Calculated properties

HSE06 gives the (100) ScSnTaO6 surface (P42nm) (terminated by 3 O, with ScSnTa beneath, from the bulk band edges) a CBM depth below vacuum of 4.67 eV.

r²SCAN predicts that the (10-10) surface of sodium cobalt selenide Na$_6$CoSe$_4$ (P6$_3$mc) (top layer Na, then 2 Na, from the bulk band edges) has a CBM depth below vacuum of 1.73 eV.

r²SCAN gives the (0 0 1) surface of stannite-type CCoTS (top layer half a layer of Cu, then 2 S, from the bulk band edges) a CBM depth below vacuum of 4.36 eV.

r²SCAN predicts that the (1 0 0) surface of SnO(SO$_4$) (C2/c) (top layer O, then O and SnOS, from the bulk band edges) has a CBM depth below vacuum of 5.01 eV.

r²SCAN predicts that the (1 0 1) surface of silver chromium hafnium sulfide AgCrHfS$_4$ (Imma) (top layer half a layer of Cr, then Ag, from the bulk band edges) has a CBM depth below vacuum of 3.94 eV.

PBEsol gives the (0 1 0) surface of lithium niobium oxide Li$_2$NbO$_3$ (C2/m) (4.4 Å thick film) a CBM depth below vacuum of 2.52 eV.

HSE06 predicts that the (310) surface of Y2O2(SO4) (C2/c) (ending in O over 4 O, from the bulk band edges) has a CBM depth below vacuum of 1.13 eV.

r²SCAN predicts that the (001) surface of ZnF2 (Pbcn) (ending in F over Zn, from the bulk band edges) has a CBM depth below vacuum of 4.43 eV.